DFT results

1. Sc3FeN (scandium iron nitride) (Pm-3m, #221): GGA-PBEsol (remark: another spin order may be lower) net magnetic moment per formula unit 0.72 μB
2. ErCo2Si2 (erbium cobalt silicide) (I4/mmm, #139): r²SCAN (remark: 4f moments left out) net magnetic moment per formula unit 0.00 μB
3. V3NiP2 (vanadium nickel phosphide) (Pmc2_1, #26): r²SCAN net magnetic moment per formula unit 0.00 μB
4. Sr2SnSe3 (strontium tin selenide) (Imm2, #44): r2SCAN+rVV10 net magnetic moment per formula unit 0.00 μB
5. La3PN5 (I4/mcm): r2SCAN+rVV10 net magnetic moment per formula unit 0.98 μB
6. B2F2O3Sr (P321, #150): HSE net magnetic moment per formula unit 0.00 μB
7. F5H3Si2 (R3m, #160): r2SCAN+D4 net magnetic moment per formula unit 0.00 μB
8. Zn2FeTaO6 (zinc iron tantalum oxide) (R3, #146): r2SCAN+U net magnetic moment per formula unit 0.00 μB
9. tetragonal BaC2: rev-vdW-DF2 net magnetic moment per formula unit 0.00 μB
10. Mg2MnTi3O8 (magnesium manganese titanium oxide) (R-3m, #166): r²SCAN net magnetic moment per formula unit 3.00 μB
11. intermetallic ScTa3V2Fe12 (I-4m2, #119): r²SCAN (remark: the magnetic order is undecided) net magnetic moment per formula unit 26.23 μB
12. CuAgSn (P63/mmc): vdW-DF3-opt2 net magnetic moment per formula unit 0.00 μB
13. Zr6PtPb (Pm-3): r²SCAN net magnetic moment per formula unit 0.00 μB
14. intermetallic Ta2ReAu (P4/nmm, #129): r²SCAN net magnetic moment per formula unit 0.00 μB
15. α-ClNZr: vdW-DF-cx net magnetic moment per formula unit 0.00 μB
16. Rb2PtC2 (rubidium platinum carbide) (P-3m1, #164): r²SCAN net magnetic moment per formula unit 0.00 μB